Calculated properties

According to r²SCAN, MgNiRuGa [Pmmm] has a principal component of the electric field gradient at the magnesium site of 1.37 ×10²¹ V/m², an EFG asymmetry (Mg) of 0.07, a modulus of the magnesium nuclear quadrupole coupling e²Qq/h of 6.58 MHz, a highest ν_NQR(Mg) of 1.97 MHz, a principal component of the electric field gradient at the nickel site of 1.43 ×10²¹ V/m² and an EFG asymmetry (Ni) of 0.85.

At the r²SCAN level, Mn2ZnN [R3m] shows a principal component of the electric field gradient at the zinc site of -4.05 ×10²¹ V/m², an EFG asymmetry (Zn) of 0.19, a modulus of the zinc nuclear quadrupole coupling e²Qq/h of 12.0 MHz, a highest ν_NQR(Zn) of 3.56 MHz, a principal component of the electric field gradient at the nitrogen site of 0.86 ×10²¹ V/m² and an EFG asymmetry (N) of 0.97.

According to r²SCAN, rhombohedral Y₃AlO₆ [R-3] has a principal component of the electric field gradient at the yttrium site of -5.87 ×10²¹ V/m² and an EFG asymmetry (Y) of 0.29.

At the r²SCAN level, tetragonal Ac₃O₄I [P4/mmm] shows a principal component of the electric field gradient at the oxygen site of -0.87 ×10²¹ V/m², an EFG asymmetry (O) of 0.10, a modulus of the oxygen nuclear quadrupole coupling e²Qq/h of 0.538 MHz, a highest ν_NQR(O) of 0.161 MHz, a principal component of the electric field gradient at the iodine site of -2.57 ×10²¹ V/m² and an EFG asymmetry (I) of 0.00.

According to r2SCAN+rVV10, MgCd4S5 [I-4] has a principal component of the electric field gradient at the magnesium site of 0.03 ×10²¹ V/m², an EFG asymmetry (Mg) of 0.00, a modulus of the magnesium nuclear quadrupole coupling e²Qq/h of 0.147 MHz, a highest ν_NQR(Mg) of 0.044 MHz, a principal component of the electric field gradient at the cadmium site of 0.70 ×10²¹ V/m² and an EFG asymmetry (Cd) of 0.83.

At the r²SCAN level, rhombohedral HgCd₂O₃ [R-3m] shows a principal component of the electric field gradient at the cadmium site of 2.47 ×10²¹ V/m² and an EFG asymmetry (Cd) of 0.00.

At the r2SCAN+rVV10 level, hexagonal RbAgTe [P6₃/mmc] shows a principal component of the electric field gradient at the rubidium site of -1.59 ×10²¹ V/m², an EFG asymmetry (Rb) of 0.00, a modulus of the rubidium nuclear quadrupole coupling e²Qq/h of 5.12 MHz, a highest ν_NQR(Rb) of 2.56 MHz, a principal component of the electric field gradient at the silver site of 17.2 ×10²¹ V/m² and an EFG asymmetry (Ag) of 0.00.

At the r²SCAN level, orthorhombic Pd₂RuSe₂ [Ibam] shows a principal component of the electric field gradient at the ruthenium site of -3.27 ×10²¹ V/m², an EFG asymmetry (Ru) of 0.14, a modulus of the ruthenium nuclear quadrupole coupling e²Qq/h of 36.3 MHz, a highest ν_NQR(Ru) of 10.9 MHz, a principal component of the electric field gradient at the selenium site of -5.26 ×10²¹ V/m² and an EFG asymmetry (Se) of 0.06.

According to r2SCAN+rVV10, rhombohedral Ag₂PtBr₆ [R-3] has a principal component of the electric field gradient at the silver site of 4.11 ×10²¹ V/m², an EFG asymmetry (Ag) of 0.00, a principal component of the electric field gradient at the bromine site of 50.1 ×10²¹ V/m², an EFG asymmetry (Br) of 0.24, a modulus of the bromine nuclear quadrupole coupling e²Qq/h of 374 MHz and a highest ν_NQR(Br) of 189 MHz.

At the r²SCAN level, ScRu2Si2 [I4/mmm] shows a principal component of the electric field gradient at the scandium site of -4.11 ×10²¹ V/m², an EFG asymmetry (Sc) of 0.00, a modulus of the scandium nuclear quadrupole coupling e²Qq/h of 21.9 MHz, a highest ν_NQR(Sc) of 4.69 MHz, a principal component of the electric field gradient at the ruthenium site of 7.51 ×10²¹ V/m² and an EFG asymmetry (Ru) of 0.00.

According to r2SCAN+rVV10, monoclinic C₆H₇ClN₄O₂ [C2/c] has a principal component of the electric field gradient at the chlorine site of 36.2 ×10²¹ V/m², an EFG asymmetry (Cl) of 0.32, a modulus of the chlorine nuclear quadrupole coupling e²Qq/h of 71.5 MHz and a highest ν_NQR(Cl) of 36.4 MHz.

According to r2SCAN+rVV10, monoclinic AgAl₂Te₃Br [Cm] has a principal component of the electric field gradient at the silver site of -6.20 ×10²¹ V/m², an EFG asymmetry (Ag) of 0.78, a principal component of the electric field gradient at the bromine site of 27.6 ×10²¹ V/m², an EFG asymmetry (Br) of 0.51, a modulus of the bromine nuclear quadrupole coupling e²Qq/h of 206 MHz and a highest ν_NQR(Br) of 108 MHz.